DFT results

tetragonal Nb5Mo4Ni (No. 123); DFT (r2SCAN); ΔHf -0.10 eV/atom
orthorhombic BaCu2In (No. 51); AM05 (remark: doubtful: it includes the strain energy of another functional's geometry); ΔHf -0.10 eV/atom
TlCu2TeSe (I4mm); DFT (r2SCAN); ΔHf -0.27 eV/atom
PtNiCu2Al6 (P3m1); hybrid DFT (HSE06) (remark: doubtful: it includes the strain energy of another functional's geometry); ΔHf -0.58 eV/atom